DFT results

Q: What does LDA give for HfTi2Hg3 in P4/mmm, tetragonal?
A: The electronic density of states near the Fermi level (within about 0.2 eV) is 0.850 states/eV per atom.

Task: estimate the r2SCAN result for AgIr3O8 in Immm, orthorhombic.
Answer: mean atomic volume 11.1 Å³ per atom

Task: estimate the r2SCANh result for Ni2Mn3O8 in C2/m, monoclinic.
Answer: calculated min. direct gap 2.75 eV, density 5.36 g/cm³ and signed distance to the hull of all other phases (positive above) 32 meV atom⁻¹

Task: estimate the r2SCAN+rVV10 result for La3AsTe6 in Cmc2_1, orthorhombic.
Answer: mean atomic volume 36.1 Å³ per atom

Q: What does HSE06 give for CaCu3Ga2Sb2O12 in Pn-3, cubic?
A: The maximum absolute local magnetic moment on Cu (atomic-sphere integration) is 0.75 μB.

Task: estimate the LDA result for MnFe3P4 in Pmm2, orthorhombic.
Answer: heat of formation -0.41 eV per atom

Q: What does r2SCAN+rVV10 with HSE06 band edges give for a Ga vacancy defect (Vac_{Ga}) in ordered Ga0.75Al0.25Sb in P-43m, cubic (remark: further charges may be stable)?
A: The 300 K emission peak width (FWHM) for capture of a CBM electron by the -2 charge state is 0.23 eV.

Task: estimate the PBEsol result for Cr11Si5 in Pm-3m, cubic (remark: doubtful).
Answer: bulk modulus B_0 218 GPa

Q: What does r2SCAN give for Na2Tl2B10O17 in C2/c, monoclinic?
A: The bulk modulus B_0 is 24 GPa.

Task: estimate the GW (G₀W₀@r2SCAN) result for Ga2CrSbO8 in Cmmm, orthorhombic.
Answer: renormalisation factor Z at the valence-band maximum 0.69 and quasi-particle pole strength at the conduction band bottom 0.67

Q: What does r2SCAN give for La2NiIr3Sn4 in P-4m2?
A: The slope of ln(magnetic moment) vs. ln(volume) is 3.07 and the bulk modulus under hydrostatic loading is 124 GPa.

Q: What does r2SCAN give for SrCaAg in I4mm, tetragonal?
A: The absolute value of eQV_zz/h at the calcium nucleus is 0.640 MHz, the highest Ca NQR frequency is 0.137 MHz, the main component V_zz of the EFG tensor at Ag is 0.17 ×10²¹ V/m² and the asymmetry parameter of the electric field gradient at Ag is 0.00.

Q: What does r2SCAN+rVV10 give for Sc2VTe4 in Cm, monoclinic?
A: The density is 5.63 g/cm³, the signed distance to the hull of all other phases (positive above) is 11 meV atom⁻¹ and the atomisation energy per atom is 4.54 eV per atom.

Task: estimate the r2SCAN+rVV10 shifted to the HSE06 gap result for CaHPO3·H2O in P2_1/c, monoclinic.
Answer: RI (long-wavelength limit) 1.60, high-frequency dielectric constant 2.55, refractive index at a wavelength of 589 nm 1.61, Δn (long-wavelength limit) 0.031, Δn(589 nm) 0.031 and reciprocal dispersive power 73

Task: estimate the r2SCAN+rVV10 result for Cu2HgI4 in P-42m, tetragonal.
Answer: bulk modulus B_0 26 GPa

Task: estimate the HSE06 result for ScRhGa in Pnma, orthorhombic.
Answer: electronic density of states near the Fermi level (within about 0.4 eV) 0.492 states/eV per atom

Q: What does HISS give for ordered ScNiGe0.5Si0.5 in P-6m2, hexagonal?
A: The calculated E_g is 0.00 eV.

Task: estimate the r2SCAN+U and HSE06 result for CaLa2CrO6 in P-1, triclinic.
Answer: high-frequency dielectric constant 4.71, ionic dielectric constant 29.6, index of refraction 2.17, birefringence 0.098, reflectance in the transparent region below the gap 0.136 and electronic contribution to the polarizability 17.4 Å³ per formula unit

Task: estimate the derived from HSE06, and from the study of self-trapping (r2SCAN+rVV10, with the carrier's self-interaction removed), with any spin-orbit correction result for Li2MgZrO4 in I-4m2, tetragonal.
Answer: calculated energy gap, corrected for any spin-orbit coupling, minus the depth of the self-trapped hole (STH) state measured from the VBM 2.53 eV

Q: What does r2SCAN+rVV10 give for ThNBr in P4/nmm (at 300 K)?
A: The cubic anharmonicity of the forces at classical thermal amplitudes as a percentage of the harmonic term is 11, the Γ_4ph as a percentage of Γ_total for heat-carrying phonons is 10 and the tunnelling contribution as a percentage of thermal conductivity is 1.

Q: What does r2SCAN give for Ta3Nb4Sn in P4/mmm, tetragonal?
A: The average Bader charge of Ta is -0.04 e, the average Bader charge of Nb is 0.23 e and the average Bader charge of Sn is -0.82 e.

Task: estimate the OFR2 result for half-Heusler HfPtPb in F-43m.
Answer: hole conductivity effective mass (directional harmonic mean) 0.257 m_0

Q: What does HSE06 give for CeNpN3 in Pnma, orthorhombic?
A: The calculated min. direct gap is 0.63 eV.

Task: estimate the r2SCAN result for Zn3BeS4 in I-42m, tetragonal.
Answer: electron DOS mass m_de 0.25 m_0, effective density of states for electrons at T = 300 K 3e+18 cm^-3, ΔE to next CB 0.23 eV, effective mass of holes 0.77 m_0, hole DOS effective mass 1.7 m_0 and effective density of states in the valence band at 300 K 5.6e+19 cm^-3

Task: estimate the r2SCAN result for Sr2CaGa2Ge2 in Immm, orthorhombic.
Answer: ε_2^inter(0.5 eV) 2.8, ε_2^inter(0.75 eV) 4.3, ε_2^inter(1 eV) 8.6, ε_2^inter(1.25 eV) 12, ε_2^inter(1.5 eV) 11 and ε_2^inter(2 eV) 13

Task: estimate the r2SCAN result for Ca3YMg2C6P4 in P3m1, trigonal.
Answer: bulk modulus B_0 85 GPa

Q: What does r2SCAN give for the (111) surface of β1-Cu3Al in Fm-3m (ending in half a plane of Cu over Cu and Al)?
A: The change in distance of the outermost Cu atoms from the slab midplane on relaxation is -0.30 Å.

Q: What does r2SCAN+rVV10 with HSE06 band edges give for a bismuth triiodide (0001) [R-3]/indium monosulfide (010) [Pnnm] junction?
A: The E_v(BiI3) - E_v(InS) is -0.08 eV.

Q: What does MACE-MPA-0 (machine-learned potential) give for PdGeBi in C2/m, monoclinic?
A: The VRH shear modulus G is 15.33 GPa, the Young's modulus (Voigt–Reuss–Hill average) is 42.60 GPa, the VRH Poisson's ratio is 0.390, the v_L (polycrystal) is 3.014 km s⁻¹, the isotropic aggregate V_S is 1.281 km s⁻¹ and the Debye temperature from elastic constants is 151.6 K.

Q: What does r2SCAN+rVV10 give for Cs4Na2BiAs in P-6m2, hexagonal?
A: The minimum Na–As interatomic distance is 3.27 Å, the minimum Na–Bi interatomic distance is 3.27 Å, the minimum Cs–As interatomic distance is 3.79 Å and the minimum Cs–Na interatomic distance is 3.79 Å.

Q: What does r2SCAN+U give for Cs3CrF7 in Pbam, orthorhombic?
A: The magnetization M is 0.18 μB/atom.

Task: estimate the r2SCAN + SOC result for electrons in La3Ga2AlO9 in P-3m1.
Answer: S (900 K, doping 1e+18 cm⁻³) -635 μV K⁻¹, S (900 K, doping 1e+19 cm⁻³) -437 μV K⁻¹, S (900 K, doping 1e+20 cm⁻³) -244 μV K⁻¹ and S (900 K, doping 1e+21 cm⁻³) -87 μV K⁻¹